Calculated properties

Zn₄SeSTe₂ (Ama2) / GGA-PBEsol / unit cell volume 773.8 Å³ / number of formula units Z 4 / volume per atom 24.18 Å³
SrCaPtAu (F4̄3m) / r²SCAN / unit cell volume (16 atoms) 385.8 Å³
Ba5SrZn2 (I4/mmm) / BEEF-vdW / unit cell volume (16 atoms) 768.6 Å³
Sc₆TaO₁₂ (R3̄) / r²SCAN / unit cell volume (hexagonal axes, Z = 3) 651.5 Å³ / volume per atom 11.43 Å³
Li2PdO2 (Immm) / MACE-MPA-0 (machine-learned potential) / unit cell volume (Z = 2) 108.4 Å³ / volume per atom 10.84 Å³
anti-PbCl2-type Rb₂Te / r²SCAN / unit cell volume 559.4 Å³ / number of atoms in the cell 12 / volume per atom 46.62 Å³
Ag₃Te (I4/mmm) / GGA-PBEsol / unit cell volume 308.4 Å³ / number of formula units Z 4 / volume per atom 19.27 Å³
La₃MgRu₉Rh₆InAs₄₈ (R3̄) / r²SCAN / unit cell volume (hexagonal axes, 204 atoms) 3790 Å³